Within r2SCAN, Ag3Cu3V2Te8 (R3m, No. 160) is found to have an E_f of -0.2 eV/atom.
Na6ZnSn2 (C2/m, No. 12) was studied in revTPSS, where its theoretical E_gap equals 0.0 eV.
Within r2SCAN, Li3CrNp2Se6 (C2/m, No. 12) is found to have an average electron effective mass of 1.20 m₀.
Within r2SCAN, Mg5Ga2Sn2 (Cmce, No. 64) is found to have an average QTAIM charge of Mg of 1.49 e, an average QTAIM charge of Ga of -2.27 e and an average QTAIM charge of Sn of -1.46 e.
Bi3PS2 (C2/c, No. 15) was studied in r2SCAN+rVV10, where its shear modulus G equals 13 GPa and its tensile modulus equals 37 GPa.
Within r2SCAN, ScGaAl (Immm) is found to have an imaginary part of the interband dielectric function at 0.5 eV of 26, an imaginary part of the interband dielectric function at 0.75 eV of 26, an imaginary part of the interband dielectric function at 1 eV of 30, an imaginary part of the interband dielectric function at 1.25 eV of 29, an imaginary part of the interband dielectric function at 1.5 eV of 26 and an imaginary part of the interband dielectric function at 2 eV of 20.
Within r2SCAN+SOC, MgHg2ZnTe4 (P3m1, No. 156) (remark: doubtful: the gap is so narrow that the bands may be inverted) is found to have a harmonic mean of the directional hole effective masses of 0.070 m₀.
C24H24Cl6Cu2N4O8(001) surface (P-1, No. 2) (terminated by half a layer of H over H, C (out of CH), OH, C, CuO2H2 (out of CuO2H3) and O, from the bulk band edges) was studied in HSE06, where its valence band maximum below the vacuum level equals 7.0 eV.